## Zr2InN (R-3m)
RPA@r²SCAN results
formation energy: -1.1 eV/atom